r²SCAN predicts that Ti8NiAu3 (P4/mmm, No. 123) has a distance to the convex hull of 61 meV/atom, a cohesive energy Ec of 4.71 eV per atom, a total DOS at the Fermi energy of 0.49 per eV per atom, an unenhanced Sommerfeld coefficient γ of 13.8 mJ/(mol K²), a density of 8.74 g/cm^3 and a formation enthalpy with spin-orbit coupling of -0.364 eV per atom.
r²SCAN predicts that Ca2Au2InAl3 (Cm) has a distance to the convex hull of 33 meV/atom, a cohesive energy Ec of 3.64 eV per atom, a total DOS at the Fermi energy of 0.29 per eV per atom, an unenhanced Sommerfeld coefficient γ of 5.52 mJ/(mol K²), a density of 6.67 g/cm^3 and a formation enthalpy with spin-orbit coupling of -0.643 eV per atom.
r²SCAN gives MgCo3P2 (C2/m, No. 12) a distance to the convex hull of 64 meV/atom, a cohesive energy Ec of 4.27 eV per atom, a total DOS at the Fermi energy of 0.43 per eV per atom, an unenhanced Sommerfeld coefficient γ of 6.06 mJ/(mol K²) and a density of 6.08 g/cm^3.
r²SCAN gives Hf4ZnInN2 (P-6m2, No. 187) a distance to the convex hull of 41 meV/atom, a cohesive energy Ec of 5.96 eV per atom, a total DOS at the Fermi energy of 0.31 per eV per atom, an unenhanced Sommerfeld coefficient γ of 5.92 mJ/(mol K²), a density of 11.88 g/cm^3 and a formation enthalpy with spin-orbit coupling of -1.095 eV per atom.
r2SCAN+rVV10 gives CaIn3Bi2 (C2/c) a distance to the convex hull of 66 meV/atom, a cohesive energy Ec of 2.82 eV per atom, a total DOS at the Fermi energy of 0.32 per eV per atom, an unenhanced Sommerfeld coefficient γ of 4.56 mJ/(mol K²), a density of 7.73 g/cm^3 and a formation enthalpy with spin-orbit coupling of -0.277 eV per atom.
r²SCAN gives CrNiPt6 (P4/mmm) a distance to the convex hull of 2 meV/atom, a cohesive energy Ec of 5.50 eV per atom, a total DOS at the Fermi energy of 1.25 per eV per atom, an unenhanced Sommerfeld coefficient γ of 23.60 mJ/(mol K²), a density of 18.28 g/cm^3 and a formation enthalpy with spin-orbit coupling of -0.209 eV per atom.
r²SCAN gives HoFe4Al8 (I4/mmm, No. 139) a distance to the convex hull of 0.0 meV/atom, a total DOS at the Fermi energy of 0.47 per eV per atom, an unenhanced Sommerfeld coefficient γ of 14.3 mJ/(mol K²), a density of 5.31 g/cm^3 and a net moment of the non-4f electrons of 7 μB per formula unit.
r²SCAN predicts that CePdAl3 (I4mm, No. 107) has a distance to the convex hull of 0.0 meV/atom, a cohesive energy Ec of 4.48 eV per atom, a total DOS at the Fermi energy of 0.72 per eV per atom, an unenhanced Sommerfeld coefficient γ of 8.45 mJ/(mol K²) and a density of 5.46 g/cm^3.
r²SCAN gives Y2Pt3GaSi4 (P-4m2, No. 115) a distance to the convex hull of 0.0 meV/atom, a cohesive energy Ec of 5.70 eV per atom, a total DOS at the Fermi energy of 0.30 per eV per atom, an unenhanced Sommerfeld coefficient γ of 7.1 mJ/(mol K²), a density of 9.11 g/cm^3 and a formation enthalpy with spin-orbit coupling of -1.017 eV per atom.
r²SCAN predicts that Ba3Au2Ga2 (Immm) has a distance to the convex hull of 57 meV/atom, a cohesive energy Ec of 3.30 eV per atom, a total DOS at the Fermi energy of 0.53 per eV per atom, an unenhanced Sommerfeld coefficient γ of 8.82 mJ/(mol K²), a density of 7.07 g/cm^3 and a formation enthalpy with spin-orbit coupling of -0.648 eV per atom.
r²SCAN predicts that Co6CuP4 (P-6m2, No. 187) has a distance to the convex hull of 19 meV/atom, a cohesive energy Ec of 4.58 eV per atom, a total DOS at the Fermi energy of 0.22 per eV per atom, an unenhanced Sommerfeld coefficient γ of 5.7 mJ/(mol K²) and a density of 7.51 g/cm^3.
r²SCAN gives MgCuAu4Al2 (R-3m, No. 166) a distance to the convex hull of 38 meV/atom, a cohesive energy Ec of 3.67 eV per atom, a total DOS at the Fermi energy of 0.24 per eV per atom, an unenhanced Sommerfeld coefficient γ of 4.56 mJ/(mol K²), a density of 12.17 g/cm^3 and a formation enthalpy with spin-orbit coupling of -0.379 eV per atom.
r²SCAN gives Mg5Ga3 (Cmmm) a distance to the convex hull of 53 meV/atom, a cohesive energy Ec of 2.24 eV per atom, a total DOS at the Fermi energy of 0.32 per eV per atom, an unenhanced Sommerfeld coefficient γ of 6.08 mJ/(mol K²) and a density of 3.54 g/cm^3.
r²SCAN predicts that Sc3RuC3 (Cmcm, No. 63) has a distance to the convex hull of 71 meV/atom, a cohesive energy Ec of 6.41 eV per atom, a total DOS at the Fermi energy of 0.64 per eV per atom, an unenhanced Sommerfeld coefficient γ of 10.57 mJ/(mol K²) and a density of 4.75 g/cm^3.
r²SCAN predicts that Ca2Pt3Sn5 (Cmc2_1, No. 36) has a distance to the convex hull of 0.0 meV/atom, a cohesive energy Ec of 4.52 eV per atom, a total DOS at the Fermi energy of 0.25 per eV per atom, an unenhanced Sommerfeld coefficient γ of 5.8 mJ/(mol K²), a density of 9.49 g/cm^3 and a formation enthalpy with spin-orbit coupling of -0.755 eV per atom.
r²SCAN predicts that Y3Rh4Ge13 (Pm-3n) has a distance to the convex hull of 75 meV/atom, a cohesive energy Ec of 4.75 eV per atom, a total DOS at the Fermi energy of 0.27 per eV per atom, an unenhanced Sommerfeld coefficient γ of 13.0 mJ/(mol K²) and a density of 7.48 g/cm^3.